DFT results

| Formula | Symmetry | Case | Method | Remark | Result | observed |
|---|---|---|---|---|---|---|
| AuIn3As2Te2 | P-4m2, #115 | in the unit cell of AgIn3As2Te2 | r²SCAN | - | avg. NN distance rNN 2.695 Å; ⟨dNN⟩ (Au site, 4-fold coordination) 2.734 Å | - |
| SrCaPd2O6 | Amm2 | - | GGA-PBEsol | - | G_VRH 73.35 GPa; isotropic Young's modulus in the Voigt–Reuss–Hill (VRH) scheme 189.6 GPa; maximum phonon frequency at Γ (simulation cell) 625.4 cm^-1; mixing energy relative to CaPdO3 and SrPdO3 in the Cmcm structure 6.544 meV/atom; VRH Poisson's ratio 0.292; longitudinal acoustic velocity (polycrystalline average) 6.315 km s⁻¹ | - |
| ordered Mg0.5Zn0.5Se | Pmc2_1, #26 | thulium dopant on a zinc site | HSE | 4f levels left out | ε(+/0) − Ev 2.96 eV; Ec − ε(+/0) 0.04 eV | - |
| SrEuSi | Pnma, #62 | - | r²SCAN | - | energy above hull (E_hull) 0.0 meV/atom; energy of cohesion 3.39 eV atom⁻¹; mass density 4.70 g cm⁻³ | - |
| SbPSe | P4/nmm | - | r²SCAN | - | volume per atom 23 A^3/atom | - |
| ordered WS1.5Se0.5 | Cm, #8 | - | HSE06@PBE | - | calculated minimum direct energy gap 2.046 eV | - |
| fluorite CaF2(110) on monoclinic Al2O3(100) | - | - | r2SCAN+rVV10 with HSE06 band edges | - | valence band lineup (CaF2 measured from Al2O3) -2.63 eV; conduction band lineup (CaF2 measured from Al2O3) 0.223 eV | - |
| Ti0.6B0.4O1.8–GaN interface | - | - | r²SCAN | a learned potential made the glass | density of the dielectric 2.600 g cm⁻³; optical dielectric constant of the insulator 3.534 | - |
| ZnMoO4 | P2_1/c, #14 | - | r²SCAN | - | calculated energy band gap 3.6 eV | ZnMoO4 (wolframite, P2/c): band gap 3.22 eV |
| CrSnO2 | P6_3/mmc, #194 | +1.5% (11-20) biaxial strain, out-of-plane dimension fixed | HSE | - | calculated energy band gap 0.0 eV | - |
| Rh4IrCu | C2/m, #12 | - | r²SCAN | - | total magnetic moment per atom 0.3 Bohr magnetons per atom | - |
| Cs3Mn4P12O36 | Cm, #8 | - | r2SCAN+U | - | mean Bader charge on cesium atoms 0.93 e; mean Bader charge on manganese atoms 1.74 e; mean Bader charge on phosphorus atoms 3.87 e; mean Bader charge on oxygen atoms -1.56 e | - |
| Ta5MoSi2 | P-4m2, #115 | - | r²SCAN | - | calculated energy band gap 0.0 eV | - |
| LiH2C5O4 | P-1, #2 | - | r²SCAN | - | principal component of the electric field gradient at the lithium site 0.033 ×10²¹ V/m²; Li-site field-gradient asymmetry parameter 0.77; absolute value of the nuclear quadrupole coupling constant of lithium 0.032 MHz; highest nuclear quadrupole resonance frequency of lithium 0.018 MHz | - |
| Ba2RhPt3Bi4 | P-4m2, #115 | - | r2SCAN+rVV10 | - | DOS at the Fermi level 0.60 per eV per atom | - |
| RbK2RhCl6 | Pmmn, #59 | - | r2SCAN+rVV10 | - | absolute value of the nuclear quadrupole coupling constant of potassium 1.61 MHz; highest nuclear quadrupole resonance frequency of potassium 0.874 MHz; principal component of the electric field gradient at the rhodium site 0.49 ×10²¹ V/m²; Rh-site field-gradient asymmetry parameter 0.64 | - |